Compound	Space group	Theory	Result
Mg2Pt3Zn	P-3m1	DFT-r2SCAN	electrons per atom (filled shells, Pt 5d) 9.4; band centre from the Fermi level (filled shells, Pt 5d) -3.51 eV; electrons per atom (filled shells, Zn 3d) 10; band centre from the Fermi level (filled shells, Zn 3d) -7.45 eV
Ca₂IrAl₃	R3̄m, no. 166	DFT-r2SCAN	electrons per atom (filled shells, Ir 5d) 8.3; band centre from the Fermi level (filled shells, Ir 5d) -2.45 eV; electrons per atom (filled shells, Al 3p) 2.6; band centre from the Fermi level (filled shells, Al 3p) -2.83 eV
Ni₃Cu	I4/mmm, no. 139	DFT-r2SCAN	electrons per atom (filled shells, Ni 3d) 8.9; band centre from the Fermi level (filled shells, Ni 3d) -2.00 eV; electrons per atom (filled shells, Cu 3d) 9.7; band centre from the Fermi level (filled shells, Cu 3d) -3.09 eV
KFeZrS₃	Cmcm, no. 63	DFT-r2SCAN	electrons per atom (filled shells, K 3p) 6.0; band centre from the Fermi level (filled shells, K 3p) -14.77 eV; electrons per atom (filled shells, Fe 3d) 6.6; band centre from the Fermi level (filled shells, Fe 3d) -2.93 eV; electrons per atom (filled shells, Zr 4d) 2.8; electrons per atom (filled shells, S 3p) 4.8
Sr₅Ga₉	R3̄m, no. 166	DFT-r2SCAN	electrons per atom (filled shells, Ga 4s) 1.2; band centre from the Fermi level (filled shells, Ga 4s) -5.94 eV; electrons per atom (filled shells, Ga 4p) 2.5; band centre from the Fermi level (filled shells, Ga 4p) -2.55 eV
La₂(CN₂)NBr	Cmmm, no. 65	DFT-r2SCAN	electrons per atom (filled shells, La 5d) 1.5; band centre from the valence band top (filled shells, La 5d) -2.92 eV; electrons per atom (filled shells, La 4f) 0.2; band centre from the valence band top (filled shells, La 4f) -1.69 eV; electrons per atom (filled shells, C 2p) 1.9; band centre from the valence band top (filled shells, C 2p) -5.70 eV
LaRhIrGa₂	I4̄m2, no. 119	DFT-r2SCAN	electrons per atom (filled shells, La 5d) 2.0; band centre from the Fermi level (filled shells, La 5d) -2.77 eV; electrons per atom (filled shells, La 4f) 0.2; band centre from the Fermi level (filled shells, La 4f) -1.98 eV; electrons per atom (filled shells, Rh 4d) 8.3; band centre from the Fermi level (filled shells, Rh 4d) -2.52 eV
C₃₂H₁₆CuF₁₂N₈Sb₂	P1̄, no. 2	r2SCAN+rVV10	electrons per atom (filled shells, Cu 3d) 9.3; band centre from the Fermi level (filled shells, Cu 3d) -2.76 eV; electrons per atom (filled shells, Sb 5s) 0.6; band centre from the Fermi level (filled shells, Sb 5s) -9.86 eV; electrons per atom (filled shells, Sb 5p) 0.8; band centre from the Fermi level (filled shells, Sb 5p) -6.73 eV